Computed values

cubic lithium nickel silicide (Li2NiSi) (No. 216); r2SCAN, for the best-conducting or the mean polarisation; first plasmon energy Ep (best-conducting or mean polarisation): 16.65 eV
tetragonal Ba2CaHg intermetallic (No. 123); r2SCAN, for the best-conducting or the mean polarisation; first plasmon energy Ep (best-conducting or mean polarisation): 3.76 eV
RaInSn4 (P6/mmm); r2SCAN+rVV10, for the best-conducting or the mean polarisation; first plasmon energy Ep (best-conducting or mean polarisation): 11.34 eV
tetragonal Sr4Sb4I3 (No. 139); r2SCAN, for the best-conducting or the mean polarisation; first plasmon energy Ep (best-conducting or mean polarisation): 14.29 eV
Ba2CaNb3O9 (P-3m1); r2SCAN, for the best-conducting or the mean polarisation; first plasmon energy Ep (best-conducting or mean polarisation): 2.10 eV
orthorhombic yttrium nickel silicide (YNiSi2) (No. 63), wavelength: 633, thickness: 10; PBEsol, for the best-conducting or the mean polarisation; first plasmon energy Ep (best-conducting or mean polarisation): 16.56 eV
Ca3PbSn2 (Cmcm); r2SCAN, for the best-conducting or the mean polarisation; first plasmon energy Ep (best-conducting or mean polarisation): 0.76 eV
tetragonal BaPdBi2 intermetallic (No. 129); r2SCAN+rVV10, for the best-conducting or the mean polarisation; first plasmon energy Ep (best-conducting or mean polarisation): 10.74 eV